Rb2Pt3US6 (space group Fmmm)
functional: r2SCAN meta-GGA
convex hull distance ΔE_hull: 0.0 meV/atom
E_coh per atom: 4.64 eV atom⁻¹
D_calc: 6.46 g/cc
energy of formation including the spin-orbit interaction: -1.147 eV atom⁻¹

Pt5GaP (space group P4/mmm), free holes
functional: HSE06 + spin-orbit coupling
Seebeck coefficient at 300 K and a carrier concentration of 1e+18 cm⁻³: 1 μV/K
Seebeck coefficient at 300 K and a carrier concentration of 1e+19 cm⁻³: 1 μV/K
Seebeck coefficient at 300 K and a carrier concentration of 1e+20 cm⁻³: 2 μV/K
Seebeck coefficient at 300 K and a carrier concentration of 1e+21 cm⁻³: 6 μV/K